Computed values

- KGaAl2Br8 in R-3: r²SCAN+rVV10 volume of the unit cell (hexagonal axes, Z = 3) 1160 Å³
- Ge4TeSe3 in No. 160: r²SCAN+rVV10 volume of the unit cell (hexagonal axes, 24 atoms) 587.3 Å³, volume per atom 24.47 Å³
- AlSc4N5 in No. 166: PET-OMAD-S (machine-learned potential) volume of the conventional unit cell (hexagonal axes) 316.8 Å³, number of atoms in the cell 30
- V3O5 in P2/c: hybrid DFT (HSE06) unit cell volume (32 atoms) 327.0 Å³
- InGaBSb3 in No. 44: DFT (r2SCAN) unit cell volume 322.9 Å³, number of atoms in the cell 12, volume per atom 26.91 Å³
- In3Al2P2Sb3 in No. 44: DFT (PBE) conventional cell volume 593.6 Å³, number of formula units Z 2, volume per atom 29.68 Å³
- GeSiO4 in No. 82: DFT (PBEsol) unit-cell volume 185.6 Å³, number of atoms in the cell 12
- LuTlTe2 in No. 140: PET-MAD-S 1.6 (machine-learned potential) cell volume V (16 atoms) 569.3 Å³
- CrMoN2 in No. 156: DFT (PBE) unit-cell volume 147.5 Å³, number of atoms in the cell 16
- NbSn2Te6 in No. 12: rVV10 conventional cell volume (Z = 2) 588.4 Å³
- K5Na2LiSi8 in Pbca: DFT (r2SCAN) unit cell volume 1833 Å³, number of formula units Z 4, volume per atom 28.64 Å³
- Zr3Ga in No. 194: WC volume of the unit cell (8 atoms) 160.0 Å³, volume per atom 20.00 Å³
- AuCu5Cl6 in R3: GFN1-xTB (tight binding) unit-cell volume (hexagonal axes) 787.5 Å³, number of formula units Z 3
- ZrBi in No. 63: vdW-DF-cx unit cell volume (Z = 12) 590.9 Å³
- LiFeAs in No. 129: DFT (r2SCAN) unit-cell volume (6 atoms) 94.38 Å³
- MgZnS2 in No. 156: PET-OMat-S (machine-learned potential) cell volume V (4 atoms) 86.69 Å³